DFT results

At the r2SCAN level, amorphous Lu0.7Mg0.3O1.35 on 4H-SiC (remark: a learned potential made the glass) shows a volumetric mass density of the gate dielectric of 8.052 g/cm3 and an insulator's high-frequency relative permittivity ε_∞ of 3.556.
At the r2SCAN level, amorphous In0.8La0.2O1.5 on 4H-SiC (remark: a learned potential made the glass) shows a volumetric mass density of the gate dielectric of 6.433 g/cm3 and an insulator's high-frequency relative permittivity ε_∞ of 4.250.
According to r2SCAN, amorphous Zr0.9Ga0.1O1.95 on GaP (remark: a learned potential made the glass; this method failed its lab check) has a volumetric mass density of the gate dielectric of 5.135 g/cm3 and an insulator's high-frequency relative permittivity ε_∞ of 4.337.
At the r2SCAN level, amorphous Ti0.6Ta0.4O2.2 on Si (remark: a learned potential made the glass; this method failed its lab check) shows a volumetric mass density of the gate dielectric of 5.056 g/cm3 and an insulator's high-frequency relative permittivity ε_∞ of 4.392.
According to r2SCAN, a film of Y0.9B0.1O1.5 on 4H-SiC (remark: a learned potential made the glass) has a volumetric mass density of the gate dielectric of 4.816 g/cm3 and an insulator's high-frequency relative permittivity ε_∞ of 3.675.
At the r2SCAN level, amorphous CaHfO3 on 4H-SiC (remark: a learned potential made the glass) shows a volumetric mass density of the gate dielectric of 5.965 g/cm3 and an insulator's high-frequency relative permittivity ε_∞ of 3.475.
According to r2SCAN, amorphous Ga0.8Si0.2O1.16N0.29 on monolayer MoTe2 (remark: a learned potential made the glass; this method failed its lab check) has a volumetric mass density of the gate dielectric of 4.208 g/cm3 and an insulator's high-frequency relative permittivity ε_∞ of 3.296.